We ran r²SCAN+rVV10 shifted to the HSE06 gap on HgRb₂TeS (P2₁/m) and found that its refractive index at long wavelengths is 2.24, its electronic permittivity is 5.02, its refractive index at 589 nm is 2.60, its birefringence at long wavelengths is 0.646, its birefringence at 589 nm is 1.250 and its onset of direct absorption at 1 per μm is 1.76 eV.

We ran DFT-r2SCAN on CuPd₃Ca₂Si₄ (P4̄m2) and found that its field gradient Vzz (Ca) is 1.10 ×10²¹ V/m², its field gradient's asymmetry (Ca) is 0.18, its quadrupole coupling size (Ca) is 1.08 MHz, its highest NQR line (Ca) is 0.231 MHz, its field gradient Vzz (Cu) is 0.79 ×10²¹ V/m² and its field gradient's asymmetry (Cu) is 0.00.

We ran r²SCAN+rVV10 on CsGeSbS4 (P21) and found that its volume is 28.8 Å³ per atom.

When AlCo₂B₂ (P4/mbm) is calculated with DFT-r2SCAN, the mean Bader charge (Co) is -0.37 e, the mean Bader charge (Al) is 2.18 e and the mean Bader charge (B) is -0.71 e.

When V₃Sr₄O₁₀ (Immm) is calculated with r²SCAN+U, the mean Bader basin volume (Sr) is 15.6 Å³, the mean Bader basin volume (V) is 6.7 Å³ and the mean Bader basin volume (O) is 12.5 Å³.

When SnGe3O8 (Cmmm) (temperature: 300) is calculated with Boltzmann equation in r²SCAN, the mean lattice thermal conductivity at 300 K by the Boltzmann equation in r2SCAN is 28.13 W/(m K), the lattice thermal conductivity in r2SCAN at 300 K in the worst direction is 23.4 W/(m K), the ratio of the best direction's lattice thermal conductivity to the worst's at 300 K by the Boltzmann equation in r2SCAN is 1.50, the mean width of the phonons, as a share of their frequency, at 300 K by the Boltzmann equation in r2SCAN is 0.97 % and the share of the lattice thermal conductivity that is tunnelling between modes at 300 K by the Boltzmann equation in r2SCAN is 1.52 %.

When Rb3Mn2Cl4F3 (Imm2) is calculated with r²SCAN+U, the nearest neighbours (Mn–F) is 2.12 Å, the nearest neighbours (Mn–Cl) is 2.54 Å, the nearest neighbours (Rb–F) is 2.93 Å and the nearest neighbours (Rb–Cl) is 3.15 Å.

We ran DFT-r2SCAN on InCu₂Y₂ (P4/mbm) and found that its width of the hyperbolic range of photon energy is 0.00 eV, its chroma C* is 6, its lightness L* is 73, its redness a* is 6, its yellowness b* is 0.0 and its least plasma energy over polarisations is 3.35 eV.

We ran DFT-r2SCAN on a (101̄0) slab of Ru₃Mo (P6̄m2) (MoRu termination above 2 Ru) and found that its work function is 4.48 eV.

When a random solid solution of IrAl₀.₇₃₃Y₀.₂₆₇ (Pm3̄m) is calculated with DFT-r2SCAN, the mean nearest neighbour distances (Ir–Al) is 2.67 Å and the mean nearest neighbour distances (Ir–Y) is 2.80 Å.

We ran HSE06 + SOC on Ag₂BaSiTe₂Se₂ (C2) and found that its undoped conductivity over relaxation time (600 K) is 0.00031 ×10¹⁸ per Ω m s and its undoped conductivity over relaxation time (900 K) is 0.011 ×10¹⁸ per Ω m s.

We ran DFT-PBEsol on HgCd4STe4 (R3m) (+0.8% biaxial strain in the (0001) plane) and found that its volume is 32.5 Å³ per atom.